First-principles data

| Formula | Symmetry | System | Functional | Remark | Result |
|---|---|---|---|---|---|
| ScInO₃ | R32, no. 155 | point defect V_In⁰, supercell of 40 atoms | PBE | - | total spin magnetic moment of the cell 3 Bohr magnetons; maximum site-projected spin moment 0.477 Bohr magnetons |
| Sr3Pt | I4/mcm | wavelength: 633, thickness: 10 | PBE, for the best-conducting or the mean polarisation | - | ħω_p of the lowest plasmon (most conductive polarisation or polarisation average) 7.82 eV |
| GaIn2 | Fm-3m | on the lattice of PtIn2 | WC | - | density of states N(E) averaged over approximately E_F ± 0.2 eV 0.443 states/eV per atom |
| CeCoAl₂ | Cmcm, no. 63 | - | r2SCAN | - | formation energy from the elements -0.34 eV per atom |
| TiMo2 | I4/mmm | - | PBEsol | - | V/N 15.3 Å3/atom |
| CeNb₂O₆ | Cmmm, no. 65 | - | r²SCAN+U | the magnetic order is undecided | net spin moment 0.00 Bohr magnetons per atom |
| TlIn₃Br₄ | Pmmn, no. 59 | - | r2SCAN | - | hole effective mass in the heaviest direction 17.87 m_0; energy separation to the next band at the valence band maximum 0.05 eV; minimum CB to CB+1 separation ΔE_min around the CBM 0.17 eV; minimum splitting between the top two valence bands near the VBM 0.00 eV; absolute CBM offset between spin channels 0.00 eV; abs(E_v↑ − E_v↓) 0.00 eV |
| TaRu₂Al | P4/mmm, no. 123 | - | r2SCAN | without LO-TO splitting | top zone-centre optical mode 326 cm⁻¹ |
| Mn₂In₄O₉ | Cm, no. 8 | - | r²SCAN+U | - | density 6.47 g/cm3 |
| B2 PdCu | Pm-3m | -2.4% biaxial strain in the (001) plane | PBEsol | without LO-TO splitting | top zone-centre optical mode 235 cm⁻¹ |
| Heusler Cu₂ZrAl | Fm3̄m, no. 225 | - | PBE | - | computed band gap 0.00 eV |
| RbK₂Ag₃Bi₂ | R3̄m, no. 166 | - | r2SCAN | - | computed band gap 1.32 eV |